Computed values

At the r2SCAN meta-GGA level, SnGeF6 (C2/c) shows an elastic constant C11 of 60.1 GPa, an elastic constant C12 of 2.9 GPa, an elastic constant C13 of 8.8 GPa, an elastic constant C22 of 44.7 GPa, an elastic constant C23 of 16.6 GPa and an elastic constant C33 of 46.4 GPa. According to r2SCAN+rVV10, GeTeSe (C2/m) (remark: elastically unstable) has an elastic constant C11 of 49.7 GPa, an elastic constant C12 of 23.9 GPa, an elastic constant C13 of 8.6 GPa, an elastic constant C22 of 41.8 GPa, an elastic constant C23 of 7.2 GPa and an elastic constant C33 of 44.9 GPa. According to r2SCAN meta-GGA, Cu3(OH)2F4 (P2_1/c) has an elastic constant C44 of 38.0 GPa, an elastic constant C55 of 31.9 GPa, an elastic constant C66 of 28.7 GPa, an elastic constant C15 of -14.0 GPa, an elastic constant C25 of -4.0 GPa and an elastic constant C35 of -3.4 GPa. At the r2SCAN meta-GGA level, Cs2Na2ThO4 (C2/m) shows an elastic constant C44 of 30.0 GPa, an elastic constant C55 of 9.5 GPa, an elastic constant C66 of 13.4 GPa, an elastic constant C15 of -4.9 GPa, an elastic constant C25 of -2.3 GPa and an elastic constant C35 of 6.0 GPa. At the r2SCAN+U level, CoFe(PO4)2 (P1) shows an elastic constant C24 of -16.3 GPa, an elastic constant C25 of -7.4 GPa, an elastic constant C26 of -30.0 GPa, an elastic constant C34 of -17.0 GPa, an elastic constant C35 of -30.1 GPa and an elastic constant C36 of -11.5 GPa.